Computed values

formula	space group	theory	L*	CIELAB red-green coordinate a*	b* value	C* value in CIELAB color space
MgCuAgZn	F4̄3m	r²SCAN	78	30	-1	30
MgPdInSn	P3m1	r²SCAN	87	-3	2	3
Sc₂TiPtN	P4/mmm	r²SCAN	73	0.00	4	4
Mg₂Au₄Zn₃	C2/m	r²SCAN	91	0.00	3	3
Mg2PdPt5	Pbam	r²SCAN	85	-3	1	3
La₂Ni₄P₃	I4̄m2	r²SCAN	74	0.00	5	5
Ca₂ScPt₂	C2/c	r²SCAN	77	2	16	16
La₆Ru₂PtCl₃	C2/m	r²SCAN+rVV10	67	1	0.00	1
BaCa₂Pd	Cmcm	r²SCAN	80	0.00	11	11
HoIrGe	Pnma	r²SCAN	71	-2	1	2
YMg₂	Pnma	r²SCAN	80	0.00	1	1
Zr₃PdPt₂In₂Ga	Amm2	r²SCAN	80	-2	6	6
YPd₅As	P4/mmm	r²SCAN	82	-3	10	11
Mg₅Ga₂Al	P6₃/mmc	r²SCAN	90	-3	-1	3
BaAuZn₂	Cmcm	r²SCAN	80	1	4	5
YAu4	I4/m	r²SCAN	81	-3	4	5
Y₃Mg₃PtSi₂	P6̄2m	r²SCAN	74	8	-5	9
Mg₂Pd₄GaSn	R3̄m	r²SCAN	79	10	41	42
Cu₃Ag	P2₁/m	r²SCAN	86	2	10	10
ScMnCu₄	F4̄3m	r²SCAN	79	3	4	5
antiperovskite MgCo₃C	-	r²SCAN	78	4	0.00	4
Y3Mg3Au2Zn	P-62m	r²SCAN	84	1	4	4
SrLa₃Al₈	R3m	r²SCAN	82	-1	2	2
LaCuSi	P6₃/mmc	r²SCAN	70	4	0.00	4